- orthorhombic CsNa2SbSe2S2 in Fmm2: r2SCAN+SOC cell volume V (Z = 4) 1009 Å³, volume per atom 31.52 Å³
- Ca2Sc3Sn4 in P21/c: r2SCAN cell volume V 469.4 Å³, number of formula units Z 2, volume per atom 26.08 Å³
- Ga3Al4P6Sb in R3m: GFN1-xTB (tight binding) cell volume V (hexagonal axes) 942.6 Å³, number of atoms in the cell 42
- NiMn in R-3m: LDA cell volume V (hexagonal axes, Z = 3) 59.94 Å³, volume per atom 9.990 Å³
- orthorhombic Be2PN3 in Cmc21: PET-MAD-S 1.6+D3(BJ) (machine-learned potential) cell volume V 184.4 Å³, number of atoms in the cell 24
- ScIn3Cr2O12 in Amm2: PET-MAD-S 1.6 (machine-learned potential) cell volume V 434.9 Å³, number of formula units Z 2
- tetragonal ZrPt2Cu in I4/mmm: SevenNet-0 (machine-learned potential) cell volume V 129.1 Å³, number of formula units Z 2
- zincblende calcia: PBEsol cell volume V (8 atoms) 139.0 Å³, volume per atom 17.37 Å³
- orthorhombic iridium monosilicide: MACE-MPA-0 (machine-learned potential) cell volume V 115.2 Å³, number of atoms in the cell 8
- SnGeMo2O8 in Imm2: HSE06 (remark: not the ground state) cell volume V 263.3 Å³, number of formula units Z 2
- MoNi8 in I4/mmm: PBEsol cell volume V 194.7 Å³, number of formula units Z 2
- trigonal Zr3STe5 in P3m1: rev-vdW-DF2 cell volume V 257.4 Å³, number of formula units Z 1
- FrLaHgTe3 in Cmcm: r2SCAN+rVV10 cell volume V (24 atoms) 955.7 Å³, volume per atom 39.82 Å³
- NaMg5O5F in P4/mmm: r2SCAN cell volume V 116.0 Å³, number of formula units Z 1, volume per atom 9.670 Å³
- CdSbP in C2: MACE-MPA-0 (machine-learned potential) cell volume V (Z = 4) 334.9 Å³
- orthorhombic Rh2Zn5Ga in Pbam: r2SCAN cell volume V (16 atoms) 218.1 Å³, volume per atom 13.63 Å³
- tetragonal Sr3Rh4Pd2Zn6 in I4/mmm: r2SCAN+rVV10 cell volume V 566.4 Å³, number of formula units Z 2, volume per atom 18.88 Å³
- tetragonal Y2Fe2O3S3 in P-4m2: CHGNet 0.3.0 (machine-learned potential) cell volume V (Z = 1) 170.4 Å³
- orthorhombic HgAu2Se2 in Cmce: r2SCAN+rVV10 cell volume V (20 atoms) 520.8 Å³
- tetragonal InTe (indium(II) telluride) in I4/mcm: HSE06+D3 cell volume V (16 atoms) 476.6 Å³, volume per atom 29.79 Å³
- orthorhombic AgTaWMo in Pmmm: HSE06 cell volume V (Z = 1) 65.91 Å³, volume per atom 16.48 Å³
- CdZn4Se3Te2 in Cm: SevenNet-0 (machine-learned potential) cell volume V 540.9 Å³, number of formula units Z 2
- monoclinic NiVO4 in C2/m: r2SCAN cell volume V (24 atoms) 262.2 Å³
- orthorhombic Ca4Ag3AuSb4 in Imm2: LDA cell volume V 563.6 Å³, number of atoms in the cell 24